{"compound": "ordered ScSb0.75P0.25", "space_group": "Cmmm", "method": "DFT (r2SCAN)", "L* (CIELAB colour)": 69, "a*": 3, "b*": -6, "C* (CIELAB color)": 7}
{"compound": "BaAu4Ga2Al", "space_group": "R-3m", "method": "DFT (r2SCAN)", "L* (CIELAB colour)": 84, "a*": 1, "b*": -1, "C* (CIELAB color)": 1}
{"compound": "LaFe2Ga2C", "space_group": "P4/mmm", "method": "DFT (r2SCAN)", "L* (CIELAB colour)": 76, "a*": 2, "b*": 0.00, "C* (CIELAB color)": 2}
{"compound": "Ba2CuZn3Ge4", "space_group": "P-4m2", "method": "DFT (r2SCAN)", "L* (CIELAB colour)": 73, "a*": 2, "b*": -5, "C* (CIELAB color)": 6}
{"compound": "AuSb2Te", "space_group": "R-3m", "method": "r2SCAN+rVV10", "L* (CIELAB colour)": 94, "a*": 1, "b*": 1, "C* (CIELAB color)": 1}
{"compound": "SrCa2SnN", "space_group": "P4/mmm", "method": "r2SCAN+rVV10", "L* (CIELAB colour)": 49, "a*": -2, "b*": -15, "C* (CIELAB color)": 15}
{"compound": "Mg2ZrIr", "space_group": "F-43m", "method": "DFT (r2SCAN)", "L* (CIELAB colour)": 79, "a*": -2, "b*": -5, "C* (CIELAB color)": 5}
{"compound": "YHgIn2", "space_group": "P4/mmm", "method": "DFT (r2SCAN)", "L* (CIELAB colour)": 89, "a*": -2, "b*": 3, "C* (CIELAB color)": 3}
{"compound": "Au5Zn4", "space_group": "Immm", "method": "DFT (r2SCAN)", "L* (CIELAB colour)": 89, "a*": 2, "b*": 11, "C* (CIELAB color)": 12}
{"compound": "SrMgAu2Si2", "space_group": "P-3m1", "method": "DFT (r2SCAN)", "L* (CIELAB colour)": 71, "a*": 5, "b*": 3, "C* (CIELAB color)": 5}
{"compound": "SnGeS2", "space_group": "Pmm2", "method": "DFT (r2SCAN)", "L* (CIELAB colour)": 76, "a*": -2, "b*": -3, "C* (CIELAB color)": 3}
{"compound": "Pd2TiTe3", "space_group": "P21/m", "method": "r2SCAN+rVV10", "L* (CIELAB colour)": 73, "a*": -1, "b*": -3, "C* (CIELAB color)": 3}